Calculated properties

Q: What does MACE-MPA-0+D3(BJ) (machine-learned potential) give for SnSi2O6 [C222]?
A: The unit-cell volume is 292.2 Å³ and the number of atoms in the cell is 18.

Q: What does rMS-RPBEl give for rhombohedral AlPrO3 (remark: doubtful: the cell isn't fully relaxed)?
A: The unit-cell volume (hexagonal axes, 30 atoms) is 324.8 Å³ and the volume per atom is 10.83 Å³.

Task: estimate the DFT-PBEsol result for HfZr5Si2O16 [I-4m2].
Answer: unit-cell volume 501.2 Å³ and number of formula units Z 2

Task: estimate the HSE06+D3(BJ) result for C5H4N2O3Te2 [P-1].
Answer: unit-cell volume (Z = 2) 430.8 Å³

Task: estimate the PET-OMAD-S (machine-learned potential) result for Hg2SSe [P3m1].
Answer: unit-cell volume 108.1 Å³, number of formula units Z 1 and volume per atom 27.03 Å³

Task: estimate the BEEF-vdW result for SnZn4AuCuLa2Ge [Amm2].
Answer: unit-cell volume (20 atoms) 426.0 Å³ and volume per atom 21.30 Å³

Task: estimate the hybrid DFT (HSE06) result for AgCoSc2 [P4/mmm].
Answer: unit-cell volume 73.63 Å³ and number of formula units Z 1

Task: estimate the DFT (r2SCAN) result for Ga3PdMg6 [P21/m].
Answer: unit-cell volume (20 atoms) 369.2 Å³

Q: What does hybrid DFT (HSE06) give for Ga3Al2PSb4 [R3m]?
A: The unit-cell volume (hexagonal axes) is 820.9 Å³, the number of atoms in the cell is 30 and the volume per atom is 27.36 Å³.

Task: estimate the r²SCAN+rVV10 result for Np3CrRb3Se8 [R-3m].
Answer: unit-cell volume (hexagonal axes) 1425 Å³ and number of formula units Z 3

Q: What does DFT-PBEsol give for Ga2Cd [I41/amd]?
A: The unit-cell volume is 237.1 Å³ and the number of atoms in the cell is 12.

Q: What does DFT (LDA) give for HfZr3O [Pm-3m]?
A: The unit-cell volume (5 atoms) is 87.28 Å³.

Q: What does PET-MAD-S 1.6 (machine-learned potential) give for VW2Ge2Si4 [Fmmm]?
A: The unit-cell volume (36 atoms) is 491.5 Å³.

Task: estimate the r²SCAN+U result for K4Co3F12 [C2/m].
Answer: unit-cell volume 518.3 Å³ and number of atoms in the cell 38

Task: estimate the DFT (r2SCAN) result for Os2ZnGa2 [I4/mmm].
Answer: unit-cell volume 139.3 Å³ and number of formula units Z 2

Task: estimate the DFT (r2SCAN) result for BaGe2O5 [P-1].
Answer: unit-cell volume (Z = 2) 199.0 Å³

Task: estimate the DFT (r2SCAN) result for Zn3HgS3Te [P3m1].
Answer: unit-cell volume (8 atoms) 186.6 Å³ and volume per atom 23.32 Å³

Task: estimate the DFT-PBE result for Ta2O5 [Pmmn].
Answer: unit-cell volume 198.0 Å³ and number of atoms in the cell 14

Q: What does DFT (r2SCAN) give for AlN?
A: The unit-cell volume (4 atoms) is 41.54 Å³.

Q: What does DFT (r2SCAN) give for Ga6Zr5Hf5 [Amm2]?
A: The unit-cell volume is 639.0 Å³ and the number of atoms in the cell is 32.

Q: What does DFT (r2SCAN) give for ScTbH4 [P4/mmm]?
A: The unit-cell volume (6 atoms) is 62.52 Å³.

Task: estimate the r²SCAN+rVV10 result for NiCuMoTi3 [I4/mmm].
Answer: unit-cell volume 344.4 Å³ and number of formula units Z 4

Task: estimate the DFT (r2SCAN) result for hexagonal antiperovskite Ba3SbN [P63/mmc].
Answer: unit-cell volume 333.4 Å³ and number of formula units Z 2

Q: What does hybrid DFT (HSE06) give for CuLiPO4 [Pnma]?
A: The unit-cell volume (28 atoms) is 282.2 Å³ and the volume per atom is 10.08 Å³.

Q: What does DFT (r2SCAN) give for Nb2MgN3 [P-31m]?
A: The unit-cell volume (Z = 4) is 249.4 Å³ and the volume per atom is 10.39 Å³.

Task: estimate the AM05 result for ZnCd2S3 [I-4m2].
Answer: unit-cell volume 280.3 Å³, number of atoms in the cell 12 and volume per atom 23.36 Å³

Task: estimate the r²SCAN+rVV10 result for CdHgSiSe4 [I-4].
Answer: unit-cell volume 360.8 Å³, number of atoms in the cell 14 and volume per atom 25.77 Å³

Q: What does r²SCAN+D3(BJ) give for TiZrHfSe6 [P312]?
A: The unit-cell volume is 217.7 Å³, the number of atoms in the cell is 9 and the volume per atom is 24.19 Å³.

Q: What does PET-OMat-S (machine-learned potential) give for CdAlCrS4 [Imma]?
A: The unit-cell volume is 552.1 Å³ and the number of atoms in the cell is 28.

Task: estimate the PET-OMat-S (machine-learned potential) result for Ga2AlSb3 [F222].
Answer: unit-cell volume 577.0 Å³ and number of atoms in the cell 24

Q: What does DFT (r2SCAN) give for Zn2Ni3La2 [C2/m]?
A: The unit-cell volume is 255.4 Å³ and the number of atoms in the cell is 14.

Task: estimate the WC result for HgMg5S4Te2 [P3m1].
Answer: unit-cell volume (12 atoms) 315.7 Å³ and volume per atom 26.31 Å³